Calculated properties

formula & space group & method & result \\
\hline
GaIrMg & I2$_{1}$2$_{1}$2$_{1}$, no. 24 & r2SCAN & average Bader volume of Mg 5.9 Å3; average Bader volume of Ir 26.5 Å3; average Bader volume of Ga 15.4 Å3 \\
Mn$_{3}$Se$_{2}$Sn$_{2}$ & R$\bar{3}$m, no. 166 & r2SCAN & average Bader volume of Mn 13.5 Å3; average Bader volume of Sn 26.4 Å3; average Bader volume of Se 25.3 Å3 \\
Rb2AlNp3O12 & C2/m & r2SCAN+U & average Bader volume of Rb 30.4 Å3; average Bader volume of Al 3.2 Å3; average Bader volume of Np 13.8 Å3; average Bader volume of O 16.0 Å3 \\
CuFeLa$_{2}$N & P4/mmm, no. 123 & r2SCAN & average Bader volume of La 22.8 Å3; average Bader volume of Fe 17.6 Å3; average Bader volume of Cu 25.4 Å3; average Bader volume of N 12.4 Å3 \\
MgO$_{3}$Zn$_{2}$ & Immm, no. 71 & r2SCAN & average Bader volume of Mg 4.5 Å3; average Bader volume of Zn 8.5 Å3; average Bader volume of O 12.0 Å3 \\
AcGa$_{4}$Mn$_{3}$O$_{12}$ & Im$\bar{3}$, no. 204 & r2SCAN+U & average Bader volume of Mn 8.9 Å3; average Bader volume of Ga 6.9 Å3; average Bader volume of Ac 17.6 Å3; average Bader volume of O 11.3 Å3 \\
Ta5WAs2 & Immm & r2SCAN & average Bader volume of Ta 16.0 Å3; average Bader volume of W 20.6 Å3; average Bader volume of As 20.4 Å3 \\
O$_{6}$SYb$_{2}$ & C2/c, no. 15 & r2SCAN & average Bader volume of Yb 12.3 Å3; average Bader volume of S 3.2 Å3; average Bader volume of O 12.4 Å3 \\
NaReO4 & I41/a & r2SCAN & average Bader volume of Na 8.8 Å3; average Bader volume of Re 10.4 Å3; average Bader volume of O 15.9 Å3 \\